With r²SCAN, we obtain for BaGa4O7 in Pmn21 an electron effective mass me* along the c direction of 0.36 m₀, a me*[100] of 0.37 m₀ and a me* along b of 0.37 m₀. With r²SCAN, we obtain for InRuF6 in R-3 an electron effective mass me* along the c direction of 33 m₀. With r²SCAN+U, we obtain for O6PuU2 in #71 a me* along b of 2.7 m₀, an electron effective mass me* along the c direction of 3.3 m₀ and a me*[100] of 4.6 m₀. Calculations on Ca2O6PuTl2 in #12 with r²SCAN yield a me* at 11° from a of 2.4 m₀, an effective electron mass at 11° to the ab-plane normal of 3.7 m₀ and a me* along b of 4.0 m₀.